Calculations on Hg2Zn3Te5 (C2) with r²SCAN+rVV10 yield a calculated band gap of 0.81 eV.

With revPBE+D3, we obtain for L21 Ni₂VGa a spin moment of Ni of 0.00 μB and a spin moment of V of 0.00 μB.

With r²SCAN+rVV10, we obtain for Te₂O₅(001) [P2₁] grown on InP(110) [F-43m] a work of separation of 0.902 J/m² and a shortest distance across of 1.57 Å.

Calculations on NaNd₂RuO₆ (P2₁/c) with DFT (r2SCAN) yield a mean Bader basin volume (Na) of 7.0 Å³, a mean Bader basin volume (Nd) of 16.4 Å³, a mean Bader basin volume (Ru) of 9.6 Å³ and a mean Bader basin volume (O) of 13.3 Å³.

With r²SCAN+rVV10, we obtain for Li₃PaV₂Te₆ (C2/m) a distance to the next valence band of its spin of 0.01 eV.

Calculations on SbI₃Br₂Cl₆ (P-1) with r²SCAN+rVV10 yield a bulk modulus of 11 GPa.

With DFT (r2SCAN), we obtain for U₂Co₂Au₅Ge₄ (I4/mmm) a formation energy of -0.25 eV per atom.

With HSE06 + SOC, we obtain for Ru₂VGa (Fm-3m) a undoped conductivity over relaxation time (300 K) of 2.4 ×10¹⁸ per Ω m s, a undoped conductivity over relaxation time (600 K) of 5.0 ×10¹⁸ per Ω m s and a undoped conductivity over relaxation time (900 K) of 8.8 ×10¹⁸ per Ω m s.

With r²SCAN+U, we obtain for NaLiNi₂F₆ (R3) a volume of 10.9 Å³ per atom.

With r²SCAN+U, we obtain for a randomly mixed alloy of ZnV₁.₅Cr₀.₅O₄ (I4₁/a) a mixing energy of 3.8 meV/atom, an interaction parameter of 0.071 eV per shared site and a density of 5.21 g/cm³.

With r²SCAN+rVV10, we obtain for TlBa₆Te₂I₃ (C2/m) a plasma frequency of 0.77 eV, a rms Fermi velocity of 1.80 ×10⁵ m/s, a resistivity times mean free path of 183 ×10⁻¹⁶ Ω m², a lowest plasma frequency of 0.70 eV, a highest plasma frequency of 0.81 eV and a resistivity times mean free path along best axis of 159 ×10⁻¹⁶ Ω m².

With DFT (r2SCAN), we obtain for L12-ordered NiPt₃ a calculated band gap with spin-orbit coupling of 0.00 eV.

Calculations on C₁₅H₁₆ClNO₂S (P-1) with r²SCAN+rVV10 yield an electron effective mass of 3.70 electron masses.

With DFT (r2SCAN), we obtain for VCr₂Mn (I4/mmm) an electrons per atom (filled shells, V 3d) of 3.9, a band centre from the Fermi level (filled shells, V 3d) of -1.62 eV, an electrons per atom (filled shells, Cr 3d) of 5.1, a band centre from the Fermi level (filled shells, Cr 3d) of -2.16 eV, an electrons per atom (filled shells, Mn 3d) of 5.7 and a band centre from the Fermi level (filled shells, Mn 3d) of -2.67 eV.

Calculations on the AlAs₀.₄₃₇₅Sb₀.₅₆₂₅/In₀.₈₁₂₅Al₀.₁₈₇₅P interface on a (001) InP substrate with HSE06 + SOC yield an electron barrier from the first layer into the second of -0.371 eV, a hole barrier from the first layer into the second of 0.567 eV, a calculated first layer's gap of 1.480 eV and a calculated second layer's gap of 1.676 eV.

Calculations on K₃La₂BiS₆ (C2/m) with r²SCAN+rVV10 yield a volume of 28.0 Å³ per atom.

With r²SCAN+rVV10, we obtain for Cs3Rb2TlCl6 (C2/m) an elastic constant (C46) of -3.9 GPa.

With DFT (r2SCAN), we obtain for Ba2SrAu (Amm2) a density of states within about 0.2 eV of the Fermi level of 0.897 states/eV per atom, a mean Fermi velocity of 2.836 10⁵ m/s, a Drude plasma energy (mean over directions) of 2.308 eV and a resistivity times mean free path, ρλ (mean over directions) of 36.19 10⁻¹⁶ Ω m².

With r²SCAN+rVV10, we obtain for Pt(111)/ML GeSe (remark: the sheet didn't stay whole) a unrelaxed work of separation of 2.494 J/m², a work function of the contact of 5.853 eV and a change of vacuum level on adding the sheet of -1.260 eV.

With r²SCAN+U+rVV10, we obtain for the (001) facet of TiOBr (Pmmn) (top layer Br, then Ti) an outer atoms move out from slab middle (Br) of 0.01 Å.

With DFT (r2SCAN), we obtain for Li8GeO6 (P63cm) a mean Bader basin volume (Li) of 3.0 Å³, a mean Bader basin volume (Ge) of 8.0 Å³ and a mean Bader basin volume (O) of 17.8 Å³.

Calculations on CrAu₅ (C2/m) with DFT (r2SCAN) yield a states at Fermi level with spin-orbit coupling of 0.30 per eV per atom.

Calculations on V₅Mo₇ (C2/m) with DFT (r2SCAN) yield an electrons per atom (filled shells, V 3d) of 3.9, a band centre from the Fermi level (filled shells, V 3d) of -1.59 eV, an electrons per atom (filled shells, Mo 4d) of 5.3 and a band centre from the Fermi level (filled shells, Mo 4d) of -2.44 eV.

With hybrid DFT (HSE06), we obtain for Sn₃PoS₈ (R-3m) a calculated least direct gap of 2.13 eV, a calculated band gap with spin-orbit coupling of 1.40 eV and a calculated least direct gap with spin-orbit coupling of 2.03 eV.